Calculations on Nb3V3Rh2 [R32] with r2SCAN yield a unscreened plasma energy of free electrons of 3.63 eV, a lowest plasmon of 10.64 eV, a plasmonic quality −ε1/ε2 at 633 nm of 0.24, a sunlight absorbed by an opaque piece of 32 %, a daylight through a 10 nm film of 11 % and a width of hyperbolic range of 0.00 eV. Calculations on NpBiBa<sub>2</sub>O<sub>6</sub> [No. 12] with r2SCAN yield a nearest neighbours (Np–O) of 2.14 Å, a nearest neighbours (Bi–O) of 2.34 Å and a nearest neighbours (Ba–O) of 2.69 Å. With r2SCAN, we obtain for RuMnGe [No. 189] a formation energy of -0.33 eV/atom. With r2SCAN+rVV10, we obtain for PbSr<sub>2</sub>I<sub>6</sub> [No. 12] a mean Bader charge (Sr) of 1.54 e, a mean Bader charge (Pb) of 1.01 e and a mean Bader charge (I) of -0.68 e. With r2SCAN, we obtain for HfSc3Ti4P4 [I4mm] a calculated band gap of 0.00 eV. Calculations on Sr<sub>3</sub>BaB<sub>8</sub>S<sub>16</sub> [No. 16] with r2SCAN yield a bulk modulus of 47 GPa. Calculations on 2H-SnS2 [P-3m1] (+3.6% shear strain between [1-100] and [11-20]) with r2SCAN+D3(BJ) yield a hole mass (harmonic mean over directions) of 1.187 m_e, an energy relative to the unstrained cell of 4.675 meV/atom and a shear stress of 1.810 GPa. Calculations on AgPt<sub>2</sub>Sr<sub>2</sub> [No. 71] with r2SCAN yield an electrons per atom (filled shells, Pt 5d) of 9.4, a band centre from the Fermi level (filled shells, Pt 5d) of -2.79 eV, an electrons per atom (filled shells, Ag 4d) of 9.9 and a band centre from the Fermi level (filled shells, Ag 4d) of -4.92 eV. With r2SCAN, we obtain for silver tetrabromoaluminate [No. 112] a calculated band gap of 3.57 eV. With r2SCAN with the coupling to phonons, we obtain for AlHf<sub>4</sub>C<sub>2</sub> [No. 63] a Sommerfeld coefficient γ in r2SCAN of 8.58 mJ/(mol K²). Calculations on ZnHg<sub>2</sub>CdTe<sub>4</sub> [No. 115] with HSE06 yield a volume of 33.7 Å³/atom. With r2SCAN+rVV10, we obtain for C12H8F2OS [P-1] an electron mass (at 24° from a) of 4.0 m_e, an electron mass (at 10° from [111]) of 4.9 m_e and an electron mass (at 7° from [01−1]) of 14 m_e. Experiment gives NaInSe2 (R-3m) a = 3.972, c = 20.89 Å (CsCl2I type). With PBE, we obtain for NaInSe2 [R-3m] a lattice constant a of 4.039 Å and a lattice constant c of 21.173 Å. With r2SCAN, we obtain for the (40-3) surface of YSc2Zr2N5 [C2/m] a surface energy of 1.39 J/m2. With HSE06+SOC, we obtain for CB electrons in copper(I) tetrabromoaluminate [No. 112] a Seebeck coefficient at 300 K (doping 1e+18 per cm³) of -350 μV/K, a Seebeck coefficient at 300 K (doping 1e+19 per cm³) of -165 μV/K and a Seebeck coefficient at 300 K (doping 1e+20 per cm³) of -46 μV/K. With r2SCAN, we obtain for calcium titanium sulfide [No. 1] a bulk modulus of 36 GPa. With r2SCAN+rVV10, we obtain for OsLa<sub>7</sub>Br<sub>12</sub> [No. 148] an electron mass (in the ab plane) of 5.9 m_e and an electron mass (along c) of 0.24 m_e. With BLYP, we obtain for antimony replacing platinum (SbPt) in Pt<sub>2</sub>B [No. 194] (1 in every 16 substituted) (remark: doubtful: it includes the strain energy of another functional's geometry) a substitution energy of 0.66 eV. Calculations on CsSeO<sub>3</sub>F [No. 14] with r2SCAN yield an electron mass (at 7° from a) of 0.69 m_e and an electron mass (across that direction) of 0.77 m_e. With PBEsol, we obtain for AuLaSi [No. 47] a longitudinal speed of sound in a polycrystal of 4.179 km/s, a transverse speed of sound in a polycrystal of 2.255 km/s and an elastic Debye temperature of 265.5 K. With r2SCAN, we obtain for Al<sub>3</sub>PdCa [No. 62] a states at the Fermi level per eV per atom of its element (Ca 3d) of 0.28, a states at the Fermi level per eV per atom of its element (Pd 4d) of 0.12 and a states at the Fermi level per eV per atom of its element (Al 3p) of 0.28. Calculations on AlBaSiH [No. 156] with r2SCAN yield an electrons per atom (filled shells, H 1s) of 1.3 and a band centre from the valence band top (filled shells, H 1s) of -4.23 eV. With r2SCAN+rVV10, we obtain for C<sub>4</sub>H<sub>8</sub>BF<sub>4</sub>N<sub>5</sub> [No. 2] an electron density of states mass of 9.4 m_e, an effective density of conduction states at 300 K of 7.2e+20 per cm³, a distance to the next conduction band of 0.20 eV, a hole mass of 4.6 m_e, a hole density of states mass of 9.4 m_e and an effective density of valence states at 300 K of 7.2e+20 per cm³. Calculations on Sn<sub>2</sub>Rh<sub>4</sub>Ca<sub>3</sub> [No. 12] with r2SCAN yield a reflectance (450 nm) of 50 %, a reflectance (550 nm) of 53 %, a reflectance (633 nm) of 55 % and a reflectance (650 nm) of 55 %.